Task: estimate the HSE06 result for Co dopant on the interfacial Mo site of the MoSi2(110)/Si(111) contact (1.95×10¹⁴ atoms/cm²) (remark: the contact is strongly strained; an idealized interface; the same calculation in r2SCAN failed its lab check).
Answer: solute energy relative to the main interface site (substituted for Mo, second atomic layer on the MoSi2 side) 0.00 eV

Task: estimate the LDA result for Al2YSc2N5 in R3m.
Answer: average volume per atom 10 Å³/atom

Q: What does r2SCAN give for the (010) face of V2Pt3S8 in Pbam (outermost layer S, subsurface Pt and S)?
A: The mean in-plane tensile surface stress is 0.2 N/m.

Q: What does HSE06 give for the (100) face of K3NpO4(OH)2·2H2O in P21/c (outermost layer H, subsurface O and K, from the bulk band edges)?
A: The surface electron affinity is 1.6 eV.

Q: What does r2SCAN+rVV10 with HSE06 band edges give for the AlInP2 (100) [zincblende (110)]/CdGeAs2 (110) interface, coincidence cell 2 (remark: this method missed its lab check)?
A: The valence band lineup (film measured from the substrate) is -0.76 eV and the conduction band lineup (film measured from the substrate) is 0.98 eV.

Q: What does r2SCAN+rVV10 give for K2Cr2AsSe6 in C2/m?
A: The hole effective mass along the b axis is 0.65 m_e, the hole effective mass along the a axis is 0.72 m_e and the m_h* (⊥ ab plane) is 8.9 m_e.

Task: estimate the HSE06 result for the (11-1) face of Zn2Si2As3P in C2 (outermost layer ZnSiAsP, subsurface SiAs, from the bulk band edges).
Answer: surface ionization potential 5.5 eV

Q: What does r2SCAN give for Ca3Zr2SnN6 in C2/m?
A: The frequency of the strongest IR mode is 271 cm⁻¹, the band strength A of the most intense IR absorption is 6551 km/mol, the total IR intensity is 21866 km/mol and the highest LO frequency of the IR-active modes is 616 cm⁻¹.

Task: estimate the r2SCAN+SOC result for Ca2GeSe3 in Immm.
Answer: S_undoped(900 K) -388 μV/K

Q: What does r2SCAN+rVV10 give for Bi2MgSrBa in Cmc21?
A: The density-of-states mass of conduction electrons is 0.39 m_e, the conduction-band effective DOS at 300 K is 6.2e+18 per cm³, the energy offset of the second conduction band from the first is 0.87 eV, the valence-band hole effective mass is 0.33 m_e, the hole DOS effective mass is 0.48 m_e and the 300 K effective density of valence-band states N_V is 8.4e+18 per cm³.

Task: estimate the r2SCAN result for LaAu5Zn in I-4m2.
Answer: NN Au–Zn separation 2.67 Å, nearest-neighbour spacing d(Au–Au) 2.81 Å and NN La–Au separation 3.08 Å

Task: estimate the HSE06 result for Pt6CoW in Fmmm.
Answer: computed bandgap energy 0.0 eV

Task: estimate the PBEsol result for AlCuAg2 in Imm2.
Answer: density of states within about 0.2 eV of the Fermi energy 0.282 states/eV per atom, average v_F 10.12 10⁵ m/s, direction-averaged ω_p 7.629 eV and directionally averaged resistivity–mean free path product 9.647 10⁻¹⁶ Ω m²

Q: What does r2SCAN give for PdNa2Se2 in Cmc21 (remark: signs depend on the cell's orientation)?
A: The SHG tensor component d31 is 56.7 pm/V, the SHG tensor component d33 is 11.0 pm/V and the SHG tensor component d32 is -5.02 pm/V.

Q: What does HSE06 give for LiVSi2O6 in P21/c?
A: The highest V on-site moment magnitude within atom-centered spheres is 1.50 Bohr magnetons.

Task: estimate the r2SCAN result for Rb2TiI6O18 in R-3 (at T = 300 K).
Answer: median mean free path of heat carriers 12 nm, median v_g of heat-carrying phonons 1.9 km s⁻¹ and median τ of heat-carrying phonons 5.6 ps

Task: estimate the r2SCAN+rVV10 result for Ia-3 Sc2O3(100) on Fm-3m CaO(100).
Answer: work of separation 1.19 J/m2, minimum atom–atom distance between film and substrate 1.97 Å and interface dipole 0.95 eV

Q: What does r2SCAN give for Ir2Mg3Ca4 in C2/m (remark: metallic, and in good metals electrons carry most of the heat)?
A: The ratio of bulk to shear moduli (K/G) is 1.83, the longitudinal elastic wave velocity (v_l) is 3.79 km s⁻¹, the shear sound velocity is 2.13 km s⁻¹, the average speed of sound is 2.37 km s⁻¹, the Debye temperature θ_D is 237 K and the minimum lattice thermal conductivity is 0.51 W m-1 K-1.

Task: estimate the r2SCAN+rVV10 result for SnSr2Te4 in Ama2.
Answer: average volume per atom 37 Å³/atom

Task: estimate the r2SCAN result for PuCe3O8 in R-3m.
Answer: convex hull distance ΔE_hull 0.0 meV/atom, crystal binding energy relative to isolated atoms 6.84 eV/atom, crystal density 8.23 g/cm³ and formation energy with SOC -3.696 eV/atom

Q: What does r2SCAN+rVV10 give for LuKCs2I6 in Fm-3m?
A: The energy separation between the two highest valence bands is 0.00 eV.

Q: What does MS-B86bl give for W4TaTi in Cmmm?
A: The computed bandgap energy is 0.0 eV.

Task: estimate the G0W0 from r2SCAN result for ZrNbO3N in P21/c (gap: G0W0, wavelength: 589, thickness: 500).
Answer: computed G₀W₀ quasiparticle gap to which the spectrum is aligned 3.11 eV

Q: What does HSE06 give for Al3Ga2O8 in C2/m (biaxial ε_∥ = +2%, (010) plane)?
A: The computed bandgap energy is 0.0 eV.